Simulation summary

NaGeNbO5 (C2/c) by r²SCAN -> density 4.34 g/cc, decomposition energy ΔEd (compound minus competing phases) -4 meV/atom, energy of cohesion 5.60 eV per atom
4H diamond (C) (P63/mmc), (0001) surface, 4.1 Å film, hydrogen-capped by PW91 -> surface ionisation energy 4.13 eV
GeSi3 (P-4m2), +3.6% biaxial strain in the (110) plane, other dimensions held by PET-OMAD-S (machine-learned potential) -> total energy per atom referenced to zero strain 28.85 meV/atom, mean in-plane stress σ∥ (positive = tensile) 5.792 GPa
Sr3PO4N (Fmm2) by r²SCAN -> density 4.81 g/cc, decomposition energy ΔEd (compound minus competing phases) 26 meV/atom, energy of cohesion 5.46 eV per atom
Nb2BAs (P63/mmc) by PBEsol (remark: without LO-TO splitting) -> ω_max(Γ) 623 cm⁻¹
Sr2PdO3 (Immm) by G0W0 with the Bethe-Salpeter equation (from r²SCAN) (remark: estimated for the indirect exciton, with the direct one at 2.05 eV) -> calculated G0W0+BSE optical gap 1.66 eV
LiTiTe2 (R3m) by r²SCAN+rVV10 -> E_f -0.94 eV per atom
TiNbSi (P-62m) by the RPA on formation and cohesion (on PBEsol's orbitals) (remark: from hcp Ti) -> compound formation energy from RPA total energies -0.68 eV per atom